r2SCAN+rVV10 run on rhombohedral Sr3P2O8(0001)/cubic Si(100) junction finished: shortest interfacial contact distance = 1.75 angstrom, interface dipole = -3.04 eV
r2SCAN+rVV10 run on Pm-3m NiAl(110) on P42/mnm GeO2(110) finished: shortest interfacial contact distance = 1.84 angstrom, interface dipole = -1.24 eV
r2SCAN+rVV10 run on P41212 SiO2(001) on Pnma P2O5(100), fit 2 finished: shortest interfacial contact distance = 1.56 angstrom
r2SCAN+rVV10 run on rhombohedral Ni3Se2(10-11)/hexagonal WSe2(0001) junction finished: shortest interfacial contact distance = 3.19 angstrom, interface dipole = 0.07 eV
r2SCAN+rVV10 run on I41md NbP(001) on Pnma PdGe(111) finished: shortest interfacial contact distance = 2.46 angstrom
r2SCAN+rVV10 run on rhombohedral BiAlO3(11-20)/cubic Cu3TaS4(110) junction finished: shortest interfacial contact distance = 1.91 angstrom
r2SCAN+rVV10 run on P63/mmc NiAs(10-10) on P4/nmm BiOCl(001) finished: shortest interfacial contact distance = 3.15 angstrom
r2SCAN+rVV10 run on hexagonal Zr(10-11)/cubic MgAl2O4(110) junction, coincidence cell 2 finished: shortest interfacial contact distance = 2.16 angstrom, interface dipole = 0.681 eV
r2SCAN+rVV10 run on orthorhombic Y4C5(010)/orthorhombic Ag3PSe4(110) junction finished: shortest interfacial contact distance = 2.00 angstrom, interface dipole = -1.83 eV
r2SCAN+rVV10 run on hexagonal WN(10-12)/B3 BeTe(100) junction finished: shortest interfacial contact distance = 2.43 angstrom, interface dipole = 0.0245 eV
r2SCAN+rVV10 run on β-MoTe2(001)/hexagonal CdS(10-10) junction finished: shortest interfacial contact distance = 3.43 angstrom, interface dipole = -0.49 eV
r2SCAN+rVV10 run on tetragonal Mo2N(001)/hexagonal GaS(0001) junction finished: shortest interfacial contact distance = 2.51 angstrom, interface dipole = -0.423 eV
r2SCAN+rVV10 run on tetragonal TiAl(110)/tetragonal Ba2SnO4(001) junction finished: shortest interfacial contact distance = 1.85 angstrom, interface dipole = 3.41 eV
r2SCAN+rVV10 run on hexagonal Ti(0001)/tetragonal CdZnTe2(100) [zincblende (110)] junction finished: shortest interfacial contact distance = 2.61 angstrom, interface dipole = -0.07 eV
r2SCAN+rVV10 run on tetragonal TiAl(110)/orthorhombic RuP2(101) junction finished: shortest interfacial contact distance = 2.44 angstrom, interface dipole = -0.75 eV
r2SCAN+rVV10 run on Cmcm YGe(010) on P-4m2 AlGaAs2(100) [zincblende (110)] finished: shortest interfacial contact distance = 2.72 angstrom, interface dipole = -2.34 eV
r2SCAN+rVV10 run on monoclinic PbTi3O7(001)/cubic C(111) junction finished: shortest interfacial contact distance = 1.42 angstrom
r2SCAN+rVV10 run on cubic MgPd(100)/tetragonal BiOBr(001) junction finished: shortest interfacial contact distance = 2.55 angstrom, interface dipole = 0.0396 eV
r2SCAN+rVV10 run on tetragonal NbP(103)/cubic CaF2(111) junction finished: shortest interfacial contact distance = 2.10 angstrom, interface dipole = 1.26 eV
r2SCAN+rVV10 run on orthorhombic CuTe(001)/tetragonal Bi2O2Se(101) junction finished: shortest interfacial contact distance = 3.32 angstrom, interface dipole = 0.12 eV
r2SCAN+rVV10 run on cubic CoAl2O4(111)/hexagonal MoS2(0001) junction finished: shortest interfacial contact distance = 2.60 angstrom, interface dipole = 0.42 eV
r2SCAN+rVV10 run on cubic Mo3Si(100)/rhombohedral AlF3(01-12) junction finished: shortest interfacial contact distance = 2.16 angstrom, interface dipole = -0.77 eV
r2SCAN+rVV10 run on anti-ThCr2Si2-type La2BiO2(101)/cubic InP(110) junction finished: shortest interfacial contact distance = 2.26 angstrom, interface dipole = -3.19 eV
r2SCAN+rVV10 run on α-Al(100)/anosovite-type Ta3N5(023) junction finished: shortest interfacial contact distance = 1.82 angstrom, interface dipole = -0.32 eV